DFT results

r²SCAN+rVV10 gives amorphous Si89Ge11 oxide (remark: a learned potential made the glass) a vibrational entropy S<sub>vib</sub> at 300 K of 1.74 k_B per atom and a vibrational zero-point energy of 102 meV per atom. r²SCAN+rVV10 gives Cs2PdAs2 (Cmcm) a S<sub>vib</sub> at 50 K of 56.5 J/(mol K), a S<sub>vib</sub> at 100 K of 117.0 J/(mol K), a S<sub>vib</sub> at 200 K of 193.5 J/(mol K), a S<sub>vib</sub> at 298 K of 241.0 J/(mol K), a S<sub>vib</sub> at 600 K of 327.0 J/(mol K) and a S<sub>vib</sub> at 1000 K of 390.5 J/(mol K). r²SCAN predicts that LiMnOTe (Pmma) has an energy above the hull (EAH) of 79 meV per atom, a cohesive energy E<sub>c</sub> of 3.88 eV per atom, an electronic density of states at the Fermi level N(E<sub>F</sub>) of 0.21 per eV per atom, a bare Sommerfeld coefficient of 1.96 mJ/(mol K²), a mass per unit volume of 4.83 g/cm^3 and a spin-orbit-corrected formation energy per atom of -1.398 eV per atom. r²SCAN+rVV10 gives PbCe4S8 (C2/m) an energy above the hull (EAH) of 156 meV per atom, a cohesive energy E<sub>c</sub> of 5.32 eV per atom, an electronic density of states at the Fermi level N(E<sub>F</sub>) of 1.59 per eV per atom, a bare Sommerfeld coefficient of 48.6 mJ/(mol K²), a mass per unit volume of 4.37 g/cm^3 and a spin-orbit-corrected formation energy per atom of -1.836 eV per atom. PBEsol+DMFT gives Ni<sub>2</sub>Ru (P2/m) an electronic specific heat coefficient C<sub>el</sub>/T of 14.424 mJ/(mol K²). r²SCAN predicts that La<sub>12</sub>Cu<sub>5</sub>Bi (Immm) has an energy above the hull (EAH) of 48 meV per atom, a cohesive energy E<sub>c</sub> of 4.03 eV per atom, an electronic density of states at the Fermi level N(E<sub>F</sub>) of 0.90 per eV per atom, a bare Sommerfeld coefficient of 38.2 mJ/(mol K²), a mass per unit volume of 6.71 g/cm^3 and a spin-orbit-corrected formation energy per atom of -0.197 eV per atom. PBEsol+DMFT gives Sc<sub>2</sub>Cr<sub>2</sub>CSi<sub>2</sub> (C2/m) an electronic specific heat coefficient C<sub>el</sub>/T of 8.603 mJ/(mol K²). r²SCAN predicts that Ba3CrO6 (Cmc21) has a constant-volume heat capacity (Cv, 50 K) of 71 J/(mol K), a constant-volume heat capacity (Cv, 100 K) of 122 J/(mol K), a constant-volume heat capacity (Cv, 200 K) of 176 J/(mol K), a constant-volume heat capacity (Cv, 298 K) of 202 J/(mol K), a constant-volume heat capacity (Cv, 600 K) of 233 J/(mol K) and a constant-volume heat capacity (Cv, 1000 K) of 243 J/(mol K). r²SCAN predicts that SrZn<sub>2</sub>Al<sub>2</sub> (I4/mmm) has an energy above the hull (EAH) of 72 meV per atom, a cohesive energy E<sub>c</sub> of 2.64 eV per atom, an electronic density of states at the Fermi level N(E<sub>F</sub>) of 0.36 per eV per atom, a bare Sommerfeld coefficient of 4.25 mJ/(mol K²) and a mass per unit volume of 4.30 g/cm^3. r²SCAN gives ZrTi<sub>3</sub>Sb<sub>2</sub>P<sub>2</sub> (P3m1) an energy above the hull (EAH) of 9 meV per atom, a cohesive energy E<sub>c</sub> of 5.03 eV per atom, an electronic density of states at the Fermi level N(E<sub>F</sub>) of 0.32 per eV per atom, a bare Sommerfeld coefficient of 6.00 mJ/(mol K²), a mass per unit volume of 5.96 g/cm^3 and a spin-orbit-corrected formation energy per atom of -1.075 eV per atom. r²SCAN gives BaMg<sub>5</sub>As<sub>4</sub> (P-3m1) a constant-volume heat capacity (Cv, 50 K) of 70 J/(mol K), a constant-volume heat capacity (Cv, 100 K) of 153 J/(mol K), a constant-volume heat capacity (Cv, 200 K) of 215 J/(mol K), a constant-volume heat capacity (Cv, 298 K) of 233 J/(mol K), a constant-volume heat capacity (Cv, 600 K) of 245 J/(mol K) and a constant-volume heat capacity (Cv, 1000 K) of 248 J/(mol K). r²SCAN gives Mg<sub>3</sub>ZnO<sub>4</sub> (Cm) a S<sub>vib</sub> at 50 K of 5.6 J/(mol K), a S<sub>vib</sub> at 100 K of 25.6 J/(mol K), a S<sub>vib</sub> at 200 K of 80.0 J/(mol K), a S<sub>vib</sub> at 298 K of 132.0 J/(mol K), a S<sub>vib</sub> at 600 K of 249.6 J/(mol K) and a S<sub>vib</sub> at 1000 K of 346.4 J/(mol K). PBEsol+DMFT gives a (100) film of CuNb2O6 (about 11 Å thick (on the ordered crystal's own axes), with S for the outermost O) an electronic specific heat coefficient C<sub>el</sub>/T of 8.487 mJ/(mol K²). r²SCAN+U predicts that Sr<sub>6</sub>Co<sub>2</sub>RuO<sub>12</sub> (C2/m) has an electronic density of states at the Fermi level N(E<sub>F</sub>) of 0.19 per eV per atom, a bare Sommerfeld coefficient of 9.2 mJ/(mol K²) and a mass per unit volume of 5.59 g/cm^3. r²SCAN gives CaLaAgF<sub>6</sub> (P3) a S<sub>vib</sub> at 50 K of 29.7 J/(mol K), a S<sub>vib</sub> at 100 K of 81.0 J/(mol K), a S<sub>vib</sub> at 200 K of 182.7 J/(mol K), a S<sub>vib</sub> at 298 K of 259.2 J/(mol K), a S<sub>vib</sub> at 600 K of 406.8 J/(mol K) and a S<sub>vib</sub> at 1000 K of 520.2 J/(mol K). r²SCAN predicts that parsonsite (Pb<sub>2</sub>UO<sub>2</sub>(PO<sub>4</sub>)<sub>2</sub>) has a S<sub>vib</sub> at 50 K of 50 J/(mol K), a S<sub>vib</sub> at 100 K of 125 J/(mol K), a S<sub>vib</sub> at 200 K of 249 J/(mol K), a S<sub>vib</sub> at 298 K of 346 J/(mol K), a S<sub>vib</sub> at 600 K of 556 J/(mol K) and a S<sub>vib</sub> at 1000 K of 734 J/(mol K). r²SCAN predicts that Ca<sub>8</sub>Pt<sub>2</sub>Ag (Cm) has an energy above the hull (EAH) of 63 meV per atom, a cohesive energy E<sub>c</sub> of 3.28 eV per atom, an electronic density of states at the Fermi level N(E<sub>F</sub>) of 0.72 per eV per atom, a bare Sommerfeld coefficient of 18.7 mJ/(mol K²), a mass per unit volume of 4.01 g/cm^3 and a spin-orbit-corrected formation energy per atom of -0.455 eV per atom. r²SCAN+rVV10 gives Br₅ClCs₂Th (I4mm) a S<sub>vib</sub> at 50 K of 132.3 J/(mol K), a S<sub>vib</sub> at 100 K of 250.2 J/(mol K), a S<sub>vib</sub> at 200 K of 392.4 J/(mol K), a S<sub>vib</sub> at 298 K of 478.8 J/(mol K), a S<sub>vib</sub> at 600 K of 633.6 J/(mol K) and a S<sub>vib</sub> at 1000 K of 747.9 J/(mol K). r²SCAN+rVV10 predicts that Ba<sub>2</sub>Au<sub>3</sub>InSb<sub>4</sub> (P-4m2) has an energy above the hull (EAH) of 64 meV per atom, a cohesive energy E<sub>c</sub> of 3.60 eV per atom, an electronic density of states at the Fermi level N(E<sub>F</sub>) of 0.28 per eV per atom, a bare Sommerfeld coefficient of 6.6 mJ/(mol K²), a mass per unit volume of 8.84 g/cm^3 and a spin-orbit-corrected formation energy per atom of -0.630 eV per atom. PBEsol+DMFT gives Mo3VS2Se6 (Pm) an electronic specific heat coefficient C<sub>el</sub>/T of 10.42 mJ/(mol K²). r²SCAN gives RuPd (P4/nmm) an energy above the hull (EAH) of 79 meV per atom, a cohesive energy E<sub>c</sub> of 5.12 eV per atom, an electronic density of states at the Fermi level N(E<sub>F</sub>) of 1.00 per eV per atom, a bare Sommerfeld coefficient of 4.72 mJ/(mol K²) and a mass per unit volume of 12.1 g/cm^3. PBEsol+DMFT predicts that a (1 1 0)-oriented Ir<sub>5</sub>Co<sub>4</sub> surface (I4/mmm) (11.0-Å-thick slab) (remark: not the ground state) has an electronic specific heat coefficient C<sub>el</sub>/T of 68.382 mJ/(mol K²). r²SCAN gives Ca<sub>3</sub>Ag<sub>4</sub>Al<sub>7</sub> (C2/m) an energy above the hull (EAH) of 35 meV per atom, a cohesive energy E<sub>c</sub> of 3.35 eV per atom, an electronic density of states at the Fermi level N(E<sub>F</sub>) of 0.36 per eV per atom, a bare Sommerfeld coefficient of 11.9 mJ/(mol K²) and a mass per unit volume of 4.39 g/cm^3. r²SCAN gives Mg<sub>4</sub>AuSn (Pnma) an energy above the hull (EAH) of 42 meV per atom, a cohesive energy E<sub>c</sub> of 2.60 eV per atom, an electronic density of states at the Fermi level N(E<sub>F</sub>) of 0.34 per eV per atom, a bare Sommerfeld coefficient of 4.80 mJ/(mol K²), a mass per unit volume of 5.39 g/cm^3 and a spin-orbit-corrected formation energy per atom of -0.356 eV per atom. PBEsol+DMFT predicts that PtNiAl<sub>2</sub> (P4/mmm) (P4/mmm ordering, 67% unlike pairs) has an electronic specific heat coefficient C<sub>el</sub>/T of 3.992 mJ/(mol K²). PBEsol+DMFT predicts that inverse perovskite Ti<sub>3</sub>AlN (ε_[001] = +1.2%, uniaxial) has an electronic specific heat coefficient C<sub>el</sub>/T of 12.310 mJ/(mol K²). r²SCAN+rVV10 gives K3AuO (Pm-3m) a constant-volume heat capacity (Cv, 50 K) of 66.0 J/(mol K), a constant-volume heat capacity (Cv, 100 K) of 94.0 J/(mol K), a constant-volume heat capacity (Cv, 200 K) of 113.5 J/(mol K), a constant-volume heat capacity (Cv, 298 K) of 119.5 J/(mol K), a constant-volume heat capacity (Cv, 600 K) of 123.5 J/(mol K) and a constant-volume heat capacity (Cv, 1000 K) of 124.0 J/(mol K). PBEsol+DMFT predicts that CuBi2S4 (C2/m) has an electronic specific heat coefficient C<sub>el</sub>/T of 10.864 mJ/(mol K²). r²SCAN predicts that Hf<sub>2</sub>RhAu<sub>3</sub> (P4mm) has an energy above the hull (EAH) of 0.0 meV per atom, a cohesive energy E<sub>c</sub> of 5.45 eV per atom, an electronic density of states at the Fermi level N(E<sub>F</sub>) of 0.43 per eV per atom, a bare Sommerfeld coefficient of 6.12 mJ/(mol K²), a mass per unit volume of 16.37 g/cm^3 and a spin-orbit-corrected formation energy per atom of -0.744 eV per atom. r²SCAN predicts that hcp Pt (P63/mmc) has an energy above the hull (EAH) of 62 meV per atom, a cohesive energy E<sub>c</sub> of 5.62 eV per atom, an electronic density of states at the Fermi level N(E<sub>F</sub>) of 1.56 per eV per atom, a bare Sommerfeld coefficient of 3.69 mJ/(mol K²), a mass per unit volume of 21.02 g/cm^3 and a spin-orbit-corrected formation energy per atom of 0.055 eV per atom. Experiment gives Pt (Fm-3m) a cohesive energy of 5.85 eV per atom (298 K). Experiment gives Pt (fcc, Fm-3m) a Sommerfeld coefficient of 6.49 mJ/(mol K²). Experiment gives Pt (native platinum, Fm-3m) a density of 21.45 g/cm³. r²SCAN predicts that ScRh4Ge2 (Pnma) has an energy above the hull (EAH) of 0.0 meV per atom, a cohesive energy E<sub>c</sub> of 5.58 eV per atom, an electronic density of states at the Fermi level N(E<sub>F</sub>) of 0.40 per eV per atom, a bare Sommerfeld coefficient of 6.65 mJ/(mol K²) and a mass per unit volume of 9.63 g/cm^3. r²SCAN gives V<sub>4</sub>CN (P2<sub>1</sub>/c) an energy above the hull (EAH) of 0.0 meV per atom, a cohesive energy E<sub>c</sub> of 6.02 eV per atom, an electronic density of states at the Fermi level N(E<sub>F</sub>) of 0.53 per eV per atom, a bare Sommerfeld coefficient of 7.50 mJ/(mol K²) and a mass per unit volume of 6.05 g/cm^3.